Simulation summary

A Dy dopant on an Ag site in monoclinic AgSnO(AsO4) (space group C2/c) was studied in HSE06 (remark: further charges may be stable; 4f levels left out), where its transition level above valence band (+2/+1) equals 2.13 eV, its transition level below conduction band (+2/+1) equals 0.17 eV, its transition level above valence band (+1/0) equals 2.25 eV and its transition level below conduction band (+1/0) equals 0.04 eV.